DFT results

ZrNbB₄ in P6/mmm by r2SCAN -> energy of formation -0.91 eV per atom
Zn₂HgTe₃ in I2₁2₁2₁ by PET-OMat-S (machine-learned potential) -> volume 28.5 Å³ per atom
PbNp(PO₄)₂ in R3̄ by r²SCAN+U -> other spins edge below the valence band top 0.64 eV, other spins edge above the conduction band bottom 0.53 eV
BeCdSi₂P₄ in I4̄ by r2SCAN (remark: signs depend on the cell's orientation) -> Pockels coefficient (r63) 2.21 pm/V, Pockels coefficient (r41) 2.16 pm/V, Pockels coefficient (r51) 0.13 pm/V, Pockels coefficient (r13) 0.10 pm/V
Co7As4 in Amm2 by r2SCAN -> magnetisation 0.039 T, spin polarisation at Fermi level -3 %
Ti₃MoAl₂ in P3̄m1, under uniaxial strain of -0.75% in the [0001] direction by r2SCAN -> energy relative to the unstrained cell 0.871 meV/atom, uniaxial stress, positive in tension -1.945 GPa
ScPd₂Ga in Fm3̄m by r2SCAN -> bulk modulus 142 GPa
Ge5SSe2Te2 in R3m by PBEsol -> energy of formation -0.18 eV per atom